DFT results

Formula	Space group	Case	Theory	Result
KYZrS4	P2_1/m, monoclinic	-	r²SCAN+rVV10	calculated density 2.99 g/cm³; signed distance to the hull of all other phases (positive above) 1 meV atom⁻¹; cohesive energy (E_coh) 5.39 eV atom⁻¹
K5BiO5	Cm, monoclinic	-	r²SCAN	average volume per atom 20 Å³ per atom
beta-ZrNCl	-	sheet, 2-layer stack	rev-vdW-DF2	cleaving energy 0.2 J/m²
Ta2CN	R3m, rhombohedral	-	r²SCAN	magnetic moment per atom 0.0 Bohr magnetons per atom
SnF2	Fm-3m, cubic	-	PBE	calculated Eg (direct) 3.47 eV
MnPdZnAl	F-43m, cubic	-	r²SCAN	average volume per atom 14 Å³ per atom
PdSb2	Pa-3	on the lattice of AuSb2	PBEsol	electronic density of states near the Fermi level (within about 0.4 eV) 0.415 states/eV per atom
Li2CuP	P6_3/mmc, hexagonal	-	optB88-vdW	electronic density of states near the Fermi level (within about 0.2 eV) 0.082 states/eV per atom